Simulation summary

| crystal | space group | system | theory | result |
|---|---|---|---|---|
| PdSe | P42/mbc | interstitial Cu, in the growth that favours it most | r2SCAN with HSE06 band edges | E_form (EF at midgap) 0.03 eV |
| Ni2La3B2N3 | #139 | - | r2SCAN | dν/dP of the highest-wavenumber mode 3.4 cm-1/GPa; Grüneisen parameter γi of the highest-wavenumber mode 0.51; lowest mode Grüneisen parameter γi, excluding modes below 50 cm-1 0.49; K0 152 GPa |
| InPd5Ge | #123 | - | PBEsol | min. optical phonon freq. at Γ (imag. as negative) 91.17 cm⁻¹; phonon-limited basal-plane resistivity at 300 K 8.173 micro-ohm cm; c-axis electron-phonon resistivity at 300 K 6.892 micro-ohm cm; electron-phonon coupling constant λ 0.168; conduction-electron mean free path at 300 K 19.69 nm |
| AuRu2Pa | #123 | - | r2SCAN | λ_dip (reflectance) 460 nm; R_min at the reflectivity dip 45 % |
| Rh2Ni5Co | #55 | - | r2SCAN | saturation magnetic polarisation Js 1.02 T; electron spin polarisation at εF -68 % |
| BeCdSe2 | #8 | conduction electrons | r2SCAN + spin-orbit coupling | (PF/τ)_max (300 K) 1.7 ×10¹⁰ W/(m K² s); (PF/τ)_max (600 K) 4.6 ×10¹⁰ W/(m K² s); (PF/τ)_max (900 K) 8.2 ×10¹⁰ W/(m K² s) |
| Hf2Sc6Mg3Te16 | #12 | - | r2SCAN+rVV10 | bulk modulus 40 GPa |
| SbAsN6 | #146 | - | BLYP+D3(BJ)+SOC | bulk modulus 98 GPa |
| ZnTl2Br3Cl | #11 | - | HSE06 | calculated smallest direct band-gap energy Eg,dir 4.28 eV; calculated energy gap including spin-orbit interaction 3.82 eV; calculated direct band gap with SOC 3.88 eV |
| Zn3MgS4 | #121 | conduction electrons | HSE06 + spin-orbit coupling | Seebeck coefficient α for a doping density of 1e+18/cm³ at 900 K -444 μV K⁻¹; Seebeck coefficient α for a doping density of 1e+19/cm³ at 900 K -251 μV K⁻¹; Seebeck coefficient α for a doping density of 1e+20/cm³ at 900 K -95 μV K⁻¹ |
| ZnPbTeO6 | #150 | - | HSE06 | calculated smallest direct band-gap energy Eg,dir 1.47 eV |
| Sr5Si2N6 (110) | #15 | - | r2SCAN | surface energy σ 0.95 J m⁻² |